DFT results

## α-FeF3
r2SCAN+U results
ρ: 3.65 g/cc
measured: density 3.5 g/cm³

## KTlWO4 (space group No. 62)
r2SCAN+rVV10 results
ρ: 6.36 g/cc
energy relative to competing phases: -5 meV atom⁻¹
atomisation energy per atom: 5.37 eV atom⁻¹

## BaZnSi (space group No. 194)
DFT (PBE) results
ρ: 4.71 g/cc
energy relative to competing phases: -41 meV atom⁻¹
atomisation energy per atom: 2.91 eV atom⁻¹
total DOS at the Fermi energy: 0.28 per eV per atom

## LiMn3O6 (space group Pmn21)
r2SCAN+U results
ρ: 4.50 g/cc

## MnTe2 (space group P-3m1)
hybrid DFT (HSE06) results
ρ: 6.33 g/cc
measured: MnTe2 (Pa-3): density 6.15 g/cm³ (from lattice constant)

## TiP (space group No. 225)
DFT (PBEsol) results
ρ: 4.37 g/cc
total DOS at the Fermi energy: 0.62 per eV per atom
measured: TiP (P63/mmc): density 4.269 g/cm³ (X-ray)

## K3SbSe4 (space group No. 161)
r2SCAN+rVV10 results
ρ: 3.66 g/cc
energy relative to competing phases: -30 meV atom⁻¹
atomisation energy per atom: 3.07 eV atom⁻¹

## Cd(OH)2 (space group No. 36)
r2SCAN+D4 results
ρ: 5.07 g/cc
energy relative to competing phases: 26 meV atom⁻¹
measured: Cd(OH)2 (P-3m1): density 4.79 g/cm³ (given as specific gravity)